DFT results

CaCuGa2 in R-3m; r2SCAN meta-GGA; calcium 3d density of states at the Fermi energy per eV per calcium atom: 0.37; copper 3d density of states at the Fermi energy per eV per copper atom: 0.10; gallium 4s density of states at the Fermi energy per eV per gallium atom: 0.041; gallium 4p density of states at the Fermi energy per eV per gallium atom: 0.40
ordered Hf0.5Ti0.5Nb7 in Cmmm; r2SCAN meta-GGA; hafnium 5d density of states at the Fermi energy per eV per hafnium atom: 1.16; titanium 3d density of states at the Fermi energy per eV per titanium atom: 1.74; niobium 4d density of states at the Fermi energy per eV per niobium atom: 1.21
KCrV2O7 (210) in P2/c, outermost layer O, subsurface O and O, from the bulk band edges; r2SCAN+U; surface ionization energy: 7.0 eV
SrV(AsO4)2 (001) in C2/m, outermost layer a half-occupied layer of Sr, subsurface O, from the bulk band edges; HSE06 hybrid DFT; surface ionization energy: 5.8 eV
RaCd2Sb2 in P-3m1, at 6 GPa; PET-MAD-S 1.6 (machine-learned potential) (remark: without LO-TO splitting); highest optical phonon frequency at Γ: 165 cm^-1
calcite-type GaBO3; r2SCAN meta-GGA; calculated smallest direct gap: 4.95 eV
Ba4PtZn3 in Pmm2; r2SCAN meta-GGA; elastic stiffness C11: 44.5 GPa; elastic stiffness C12: 19.7 GPa; elastic stiffness C13: 17.7 GPa; elastic stiffness C22: 34.6 GPa; elastic stiffness C23: 18.8 GPa; elastic stiffness C33: 21.3 GPa
LuScB2O6 in R-3, -0.5% uniaxial strain along [0001]; CAM-B3LYP; lowest optical phonon frequency at Γ (imaginary shown as negative): 144.7 cm^-1